YAlBN3 [P3m1] by GGA-PBEsol → unit cell volume (Z = 1) 66.75 Å³
K4CdAs2 [R-3m] by HSE06 hybrid DFT → cell volume (hexagonal axes) 820.5 Å³, number of formula units Z 3
Zr3Pd6In [P4/mmm] by r2SCAN meta-GGA → volume of the unit cell (Z = 1) 175.6 Å³, volume per atom 17.56 Å³
rhombohedral KNbO3 [R3m] by r2SCAN meta-GGA → cell volume (hexagonal axes) 195.2 Å³, number of atoms in the cell 15